{"compound": "C14H20CuF12N2O2", "space_group": "P2/c", "method": "DD-RSH-CAM", "remark": "another spin order may be lower", "net magnetic moment [μB/formula unit]": 1.00}
{"compound": "LiYZn4", "space_group": "Cmmm", "method": "PBEsol", "total spin moment [μB per formula unit]": 0.00}
{"compound": "barium aluminum oxide", "space_group": "R3", "method": "r2SCAN", "total magnetic moment [μB/formula unit]": 0.00}
{"compound": "Hf3Ni3Sb4", "space_group": "I-43d", "method": "PBEsol", "total magnetic moment [μB per formula unit]": 0.00}
{"compound": "Na2SrHgSb2", "space_group": "P3m1", "method": "r2SCAN+rVV10", "total magnetic moment [μB per formula unit]": 0.00}
{"compound": "Hf3SiO8", "space_group": "P-43m", "method": "r2SCAN+rVV10", "magnetic moment [μB per formula unit]": 0.00}
{"compound": "PbSiO3", "space_group": "R3m", "method": "r2SCAN", "M_tot per f.u. [μ_B]": 0.00}
{"compound": "Ce6Ru2Hg", "space_group": "C2/m", "method": "r2SCAN", "magnetic moment [μB per formula unit]": 0.00}
{"compound": "MnTaMoIr", "space_group": "F-43m", "method": "SCAN", "remark": "doubtful; another spin order may be lower", "magnetic moment per formula unit [μB]": 3.09}
{"compound": "Mg2Sc2MnS6", "space_group": "C2/m", "method": "PBEsol", "remark": "other calculations of this phase find no net moment", "M_tot per f.u. [μ_B]": 5.00}
{"compound": "Mn3Pd5CuPb", "space_group": "P4/mmm", "method": "r2SCAN", "M_tot per f.u. [μ_B]": 0.05}
{"compound": "Ti2Ni3Bi3", "space_group": "P4/nmm", "method": "r2SCAN+rVV10", "net magnetic moment [μB per formula unit]": 0.00}
{"compound": "Zr3Sb", "space_group": "P42/n", "method": "r2SCAN", "total spin moment [μB/formula unit]": 0.00}
{"compound": "KPtP", "space_group": "Pnma", "method": "PBEsol", "total magnetic moment [μB per formula unit]": 0.00}
{"compound": "Y4ZnSi3", "space_group": "Pmm2", "method": "r2SCAN", "remark": "the magnetic order is undecided", "total spin moment [μB per formula unit]": 0.1}
{"compound": "Mg4Sb2Te", "space_group": "R-3m", "method": "vdW-DF-cx", "total magnetic moment per formula unit [μB]": 0.00}
{"compound": "LaCr7V6O18", "space_group": "R3", "method": "HSE06", "magnetic moment [μB/formula unit]": 3.00}
{"compound": "MgV2F8", "space_group": "I4/mmm", "method": "r2SCAN", "remark": "another spin order may be lower", "magnetic moment per formula unit [μB]": 3.99}
{"compound": "K3ScCo2O6", "space_group": "Pnnm", "method": "PBE+U", "total magnetic moment [μB per formula unit]": 0.00}
{"compound": "barium magnesium tantalum oxide", "space_group": "P-3m1", "method": "r2SCAN+rVV10", "total magnetic moment [μB per formula unit]": 0.00}
{"compound": "TiNbI8", "space_group": "C2", "method": "PBE+D3(BJ)", "remark": "another spin order may be lower", "net magnetic moment [μB/formula unit]": 1.0}
{"compound": "Mg3NiO4", "space_group": "Pm-3m", "method": "r2SCAN+U", "magnetic moment [μB per formula unit]": 0.00}
{"compound": "BaMoF6", "space_group": "R-3", "method": "TASK", "magnetic moment per formula unit [μB]": 2.00}
{"compound": "LiZnBO3", "space_group": "C2221", "method": "r2SCAN", "magnetic moment per formula unit [μB]": 0.00}